formula; symmetry; system; functional; remark; result; experimental value
half-Heusler LiZnAs; F-43m; -; r2SCAN; -; magnetic moment 0.0 Bohr magnetons per atom; -
monoclinic ErMoO4F; P2_1/c, No. 14; molybdenum on the erbium site, in the growth that favours it most; r²SCAN with HSE06 band edges; further charges may be stable; defect formation energy at mid-gap 1.53 eV; -
tetragonal EuBi2O4Br; P4/mmm, No. 123; -; r2SCAN; -; "mean Bader charge on europium atoms 2.12 e; mean Bader charge on bismuth atoms 1.87 e; mean Bader charge on oxygen atoms -1.28 e; mean Bader charge on bromine atoms -0.72 e"; -
orthorhombic Ca2MgAsP; Cmc2_1, No. 36; -; r2SCAN; -; "B/G ratio 1.51; longitudinal sound velocity 5.65 km s⁻¹; transverse speed of sound 3.35 km s⁻¹; Debye velocity 3.71 km s⁻¹; Debye temperature (ΘD) 381 K; κL,min 0.82 W/(m K)"; -
trigonal In2VTe4; P-3m1, No. 164; at 300 K; r²SCAN+rVV10; -; "v_median of heat carriers along the axis of smallest κ 0.72 km s⁻¹; median lifetime of heat-carrying phonons along the direction of lowest thermal conductivity 79 ps"; -
tetragonal Mg2Pd5SnSi2; P4/mbm, No. 127; -; r2SCAN; -; "EFG tensor eigenvalue Vzz for Mg 1.00 ×10²¹ V/m²; asymmetry parameter η of the Mg EFG tensor 0.93; magnitude of e²qQ/h at the Mg site 4.83 MHz; position of the highest-frequency peak in the magnesium NQR spectrum 1.29 MHz; EFG tensor eigenvalue Vzz for Sn 2.46 ×10²¹ V/m²; asymmetry parameter η of the Sn EFG tensor 0.00"; -
tetragonal Ti5SiB2; I4/mcm, No. 140; -; r2SCAN; -; bulk modulus B 162 GPa; -
monoclinic CeAc2PaN4; P2/m, No. 10; -; r2SCAN; -; mean atomic volume 18 Å³ per atom; -
tetragonal BeZnSi2As4; I-4, No. 82; -; r2SCAN; -; "EFG tensor eigenvalue Vzz for Be 0.053 ×10²¹ V/m²; asymmetry parameter η of the Be EFG tensor 0.00; magnitude of e²qQ/h at the Be site 0.067 MHz; position of the highest-frequency peak in the beryllium NQR spectrum 0.034 MHz; EFG tensor eigenvalue Vzz for Zn 0.053 ×10²¹ V/m²; asymmetry parameter η of the Zn EFG tensor 0.00"; -
B2 RuGa; Pm-3m; -; r2SCAN; -; "G-modulus 104 GPa; Young's modulus E 270 GPa"; -
orthorhombic CaCuO2; Cmcm, No. 63; at 300 K; r2SCAN; -; "phonon frequency at which cumulative κ_lat reaches 50% of the total 87 1/cm; phonon frequency at which cumulative κ_lat reaches 90% of the total 256 1/cm"; -
TcOF2; Pnna; -; r²SCAN shifted to the HSE06 gap; -; "calculated absorption edge offset above Eg 0.16 eV; direct absorption edge (α = 10 μm⁻¹) 3.29 eV; direct contribution to the absorption coefficient at 589 nm 0.00 per μm; limiting efficiency of a 0.5-micrometre-thick solar cell based on the direct absorption spectrum 8.6 %"; -
Sn3O4; P42/mbc; -; r2SCAN; -; "dω/dP of the highest-frequency phonon 5.7 cm-1/GPa; mode Grüneisen parameter of the highest-frequency phonon 0.59; lowest Grüneisen parameter among modes from 50 cm-1 upward -3.1; bulk modulus B 64 GPa"; -
monoclinic Ti2O(PO4)2·H2O; P2_1, No. 4; -; r²SCAN shifted to the HSE06 gap; -; "direct absorption edge (α = 1 μm⁻¹) 4.71 eV; calculated absorption edge offset above Eg 0.04 eV; direct absorption edge (α = 10 μm⁻¹) 4.87 eV; direct contribution to the absorption coefficient at 589 nm 0.00 per μm; limiting efficiency of a 0.5-micrometre-thick solar cell based on the direct absorption spectrum 0.0 %"; -
Pt(001) on LaInO3(100) (orthorhombic perovskite structure); -; -; r²SCAN+rVV10 with HSE06 band edges; -; barrier height ΦBn 2.02 eV; -
ZrNiRhZn; I-4m2; -; r2SCAN; -; "wavelength of the reflectance dip 520 nm; dip reflectance 48 %"; -
orthorhombic CrO2 (chromium dioxide); Pnma, No. 62; -; r²SCAN+U+rVV10; -; "highest magnetic moment on any atom 1.87 μB; net magnetization 0.76 T; abs((N_↑ − N_↓)/(N_↑ + N_↓)) at EF 100 %; energy advantage of parallel spin alignment over the best alternative arrangement 64 meV per magnetic atom"; CrO2 (P42/mnm): saturation magnetisation = 0.62 T (293 K)
CeTe2; P4/nmm; -; r²SCAN+rVV10; -; magnitude of the Ce spin magnetic moment with spin-orbit coupling 1.02 μB; -
CrB-type ZrAl; Cmcm; -; r2SCAN; -; "interband part of Im ε(ω) at a photon energy of 0.5 eV 22; interband part of Im ε(ω) at a photon energy of 0.75 eV 26; interband part of Im ε(ω) at a photon energy of 1 eV 21; interband part of Im ε(ω) at a photon energy of 1.25 eV 18; interband part of Im ε(ω) at a photon energy of 1.5 eV 18; interband part of Im ε(ω) at a photon energy of 2 eV 15"; -
rhombohedral Ag6SnF12; R-3, No. 148; -; r2SCAN; -; "Drude plasma frequency 0.55 eV; rms band velocity at the Fermi level 0.60 ×10⁵ m/s; interconnect figure of merit ρλ 104 ×10⁻¹⁶ Ω m²; minimum plasma frequency 0.34 eV; plasma frequency along the direction where it is highest 0.63 eV; product of resistivity and electron mean free path along the most favourable axis 80.5 ×10⁻¹⁶ Ω m²"; -
P; P-3m1; -; HSE06 with spin–orbit coupling; -; "Seebeck coefficient Sa of the undoped material at 600 K -747 uV/K; Seebeck coefficient Sa of the undoped material at 900 K -548 uV/K; undoped c-axis Seebeck coefficient at 600 K 479 uV/K; undoped c-axis Seebeck coefficient at 900 K 350 uV/K"; -
monoclinic ordered GeSe0.25S0.75; Pm, No. 6; -; r²SCAN+rVV10; -; heat of formation -0.2 eV/atom; -
rhombohedral Al3C; R-3m, No. 166; -; r2SCAN; -; heat of formation 0.0 eV/atom; -
tetragonal Ir2MgAl; P4/mmm, No. 123; -; MACE-MPA-0 (machine-learned potential); -; "elastic tensor component C44 116.2 GPa; Poisson's ratio (Voigt–Reuss–Hill average) 0.273; longitudinal wave speed cL in a polycrystal 5.252 km s⁻¹; polycrystalline transverse sound velocity 2.937 km s⁻¹; elastic Debye temperature θD 400.9 K"; -
orthorhombic MoIr3; Cmcm, No. 63; on the lattice of MnIr3; HISS; -; average DOS within approximately ±0.4 eV of the Fermi level 0.400 states/eV per atom; -
tetragonal Sr2NiO2ClI; I4mm, No. 107; -; PBEsol; -; "average DOS within approximately ±0.2 eV of the Fermi level 0.410 states/eV per atom; spin polarisation in the vicinity of the Fermi level -56.96 %; largest atomic spin magnetic moment 0.554 μB"; -
manganese aluminum boride MAB phase; Cmmm, No. 65; -; r²SCAN+rVV10; -; magnetic moment 0.2 Bohr magnetons per atom; -
orthorhombic MgGaF5(010) surface; C222_1, No. 20; top layer a half-occupied layer of F, then Ga; r2SCAN; -; surface energy σ 0.9 J m-2; -
gallium arsenide (111)B (F-43m)/aluminum phosphide (111)A (F-43m), lattice match 3; -; -; r²SCAN+rVV10; not checked against measurements; VBM of GaAs relative to AlP 1.14 eV; -
monoclinic Co4IrS8; C2/m, No. 12; -; r2SCAN; -; heat of formation -0.4 eV/atom; -
Mg3CdTe4; P-4m2; at 300 K; r²SCAN+rVV10; -; "lattice thermal conductivity κL in the a direction 6.6 W/(m K); κL along b 6.6 W/(m K); κ_lat (c axis) 4.8 W/(m K)"; -
tetragonal YPd2Zn2; I4/mmm, No. 139; -; r2SCAN; -; Fermi-level density of states 0.44 per eV per atom; -